WMo3Se8 (space group P-6m2)
functional: r2SCAN+rVV10
electron effective mass: 0.71 m_e

AgAu5Zn2 (space group Immm)
functional: r2SCAN
states at the Fermi level per eV per atom of its element (Ag 4d): 0.039
states at the Fermi level per eV per atom of its element (Au 5d): 0.082
states at the Fermi level per eV per atom of its element (Zn 3d): 0.004

NaBiWMoO8 (space group I-4)
functional: r2SCAN
electron mass (in the ab plane): 0.90 m_e

Ge(100) grown on tetragonal GeO2(100)
functional: r2SCAN+rVV10
work of separation: 1.04 J/m²
shortest distance across: 1.88 Å
interface dipole: -1.70 eV

P3121 AlPO4(0001) on P63/mmc Sc2O2S(0001)
functional: r2SCAN+rVV10 with HSE06 band edges
valence offset (film less substrate): -2.82 eV
conduction offset (film less substrate): 1.78 eV

MgTa4Rh5 (space group P4/mmm)
functional: r2SCAN
interband ε2 (0.5 eV): 63
interband ε2 (0.75 eV): 30
interband ε2 (1 eV): 23
interband ε2 (1.25 eV): 20
interband ε2 (1.5 eV): 20
interband ε2 (2 eV): 26

Rb2CrH5 (space group P4/mmm)
functional: r2SCAN
bulk modulus: 20 GPa

CoAg2Cu (space group Pmm2)
functional: r2SCAN
remark: doubtful: the cells may be in different spin or electronic states, so their differences needn't come from the stated change
lattice constant a: 2.690 Å
lattice constant b: 4.521 Å
lattice constant c: 4.789 Å

WV3SeTe7 (space group Cm), neutral Te vacancy (Vac_Te) (site 5 of 7), relative to the pure elements, supercell of 36 atoms
functional: LDA
remark: doubtful: it includes the strain energy of another functional's geometry
formation energy: 1.2 eV

film of LaSn3 on InAlP2(001)
functional: r2SCAN
interface energy: -0.02 J/m²

ZnSbF6 (space group R-3)
functional: r2SCAN
wavelength (dip in reflectance): 730 nm
reflectance (dip in reflectance): 1 %

Rb4IrO4 (space group C2/m)
functional: r2SCAN
nearest neighbours (Ir–O): 1.92 Å
nearest neighbours (Rb–O): 2.79 Å

Rb3AgCd2F9 (space group P-3m1)
functional: r2SCAN
field gradient Vzz (Ag): 0.16 ×10²¹ V/m²
field gradient's asymmetry (Ag): 0.00
field gradient Vzz (Cd): -0.42 ×10²¹ V/m²
field gradient's asymmetry (Cd): 0.00

Cs2PdBi2 (010) (space group Cmcm), terminated by Cs over Cs and 2 Bi
functional: r2SCAN+rVV10
surface energy: 0.2 J/m2

G-phase Zr6Ni16Ge7
functional: r2SCAN
rms displacement along one axis at 0 K (Zr): 0.035 Å
rms displacement along one axis at 0 K (Ni): 0.041 Å
rms displacement along one axis at 0 K (Ge): 0.037 Å

Fm-3m CdO(100) on P4/nmm BaHI(001)
functional: r2SCAN+rVV10 with HSE06 band edges
valence offset (film less substrate): 0.81 eV
conduction offset (film less substrate): -1.81 eV

CsHg2AlS4 (space group I222)
functional: r2SCAN+rVV10
energy above hull: 33 meV/atom
cohesive energy: 3.16 eV/atom
density: 5.13 g/cm³
formation energy with spin-orbit coupling: -0.874 eV/atom

Ni3Zn (space group I4/mmm)
functional: r2SCAN+rVV10
volume: 11 Å³/atom

BaCaLi2P2 (space group P-3m1)
functional: PET-OMAD-S (machine-learned potential)
lowest optical phonon at the zone centre (negative if imaginary): 80.63 cm⁻¹

CrTe2I (space group C2/m)
functional: HSE06
computed least direct gap: 1.00 eV

rucklidgeite (PbBi2Te4) (space group R-3m), temperature: 300
functional: r2SCAN+rVV10
lattice thermal conductivity in its best direction at 300 K by the Boltzmann equation in r2SCAN: 1.54 W/(m K)
mean lattice thermal conductivity with one isotope of each element at 300 K by the Boltzmann equation in r2SCAN: 1.27 W/(m K)
share of the heat-carrying phonons' scattering that is by four-phonon collisions at 300 K by the Boltzmann equation in r2SCAN: 9.9 %
free path beyond which half of the heat is carried at 300 K by the Boltzmann equation in r2SCAN: 19.9 nm
lattice thermal conductivity along a at 300 K by the Boltzmann equation in r2SCAN: 1.54 W/(m K)
lattice thermal conductivity along b at 300 K by the Boltzmann equation in r2SCAN: 1.54 W/(m K)

CdAlPS (space group R3m)
functional: r2SCAN
elastic constant C13: 46.76 GPa
elastic constant C33: 149.0 GPa
elastic constant C44: 27.94 GPa
Poisson's ratio (Hill average): 0.309
longitudinal speed of sound in a polycrystal: 5.654 km/s
transverse speed of sound in a polycrystal: 2.973 km/s

HfZr3N2 (space group P-3m1)
functional: r2SCAN
hydrostatic bulk modulus: 164 GPa

hexagonal lanthana, complex of a La vacancy and La-site Ge (V_La–Ge_La)
functional: r2SCAN
remark: Ge_La–v_La can rearrange into a lower defect
metastable transition level above valence band (-1/-2): 0.36 eV
metastable transition level above valence band (-2/-3): 3.79 eV

Al2SeS (space group P3m1), lattice fixed to that of Ga2SeS
functional: HSE06+D3
remark: without LO-TO splitting
highest zone-center phonon: 484 cm-1

GeSiON2 (space group P21), for T = 600 K
functional: r2SCAN
lattice thermal conductivity within one 100 nm grain (a): 9.3 W/(m K)
lattice thermal conductivity within one 100 nm grain (b): 10 W/(m K)
lattice thermal conductivity within one 100 nm grain (c): 9.4 W/(m K)

Ba4TiP4 (110) (space group P-43n), terminated by Ba over P, Ba, BaP, TiP, Ba, P (out of BaP) and BaP, from the bulk band edges
functional: HSE06
surface electron affinity: 1.0 eV

Cr(110) on AlF3(01−12) (rhombohedral trifluoride structure)
functional: r2SCAN+rVV10
remark: this method failed a lab check: a work of adhesion's change between two substrates
work of separation: 0.82 J/m²
work of adhesion (at most twice the metal's surface energy): 0.82 J/m²
contact angle: 138 degrees

NiPt (space group I41/amd)
functional: r2SCAN
mean Bader basin volume (Ni): 10.1 Å³
mean Bader basin volume (Pt): 16.2 Å³

a-H6.2N49.5Si44.3 (2.8 g/cm3)
functional: r2SCAN+rVV10
remark: a learned potential made the glass; this method failed its lab check; its conductivities tend to be low
Allen-Feldman thermal conductivity (600 K): 1.55 W/(m K)

MoWGe4 (space group Cmmm), P = 8 GPa
functional: r2SCAN
density of states within about 0.2 eV of the Fermi level: 0.158 states/eV per atom

Ba2YTaO6 (barium yttrium tantalate) (space group C2/m), lattice fixed to that of Ba2LaTaO6
functional: HSE06
mean distance to the nearest neighbour: 2.237 Å
mean distance from the Y site to its 6 nearest neighbours: 2.302 Å